First-principles data

r²SCAN predicts that Zr8Re (C2/m) has a conventional cell volume of 802.1 Å³, a number of formula units Z of 4 and a volume per atom of 22.28 Å³.
PBEsol gives Nb4TiCN4 (P-6m2) a conventional cell volume of 105.5 Å³, a number of atoms in the cell of 10 and a volume per atom of 10.55 Å³.
r²SCAN gives Hf3SiC (Cmcm) a conventional cell volume of 328.0 Å³, a number of formula units Z of 4 and a volume per atom of 16.40 Å³.
Stillinger-Weber (force field) predicts that Cd10S2Te3Se5 (Pm) has a conventional cell volume of 577.2 Å³, a number of formula units Z of 1 and a volume per atom of 28.86 Å³.
r²SCAN predicts that Rb4AuO4 (I4/m) has a conventional cell volume of 379.4 Å³ and a number of formula units Z of 2.
PBEsol predicts that TiWO5 (Pmn2_1) has a conventional cell volume of 182.1 Å³ and a number of formula units Z of 2.
r²SCAN gives Sr3LaWN5 (P2_1/c) a conventional cell volume (40 atoms) of 734.8 Å³.
PET-MAD-S 1.6 (machine-learned potential) gives Ti2Te (P6_3/mmc) a conventional cell volume of 120.5 Å³, a number of atoms in the cell of 6 and a volume per atom of 20.09 Å³.
PBEsol gives RuPt (P4/nmm) a conventional cell volume (4 atoms) of 56.63 Å³.
PET-MAD-S 1.6 (machine-learned potential) gives cuprite-type Au2O a conventional cell volume of 105.9 Å³ and a number of atoms in the cell of 6.
PBEsol predicts that V4Se3S (Pm) has a conventional cell volume of 117.1 Å³ and a number of atoms in the cell of 8.
r²SCAN predicts that Mg3Ag4Zn4 (I4/mmm) has a conventional cell volume (22 atoms) of 363.7 Å³.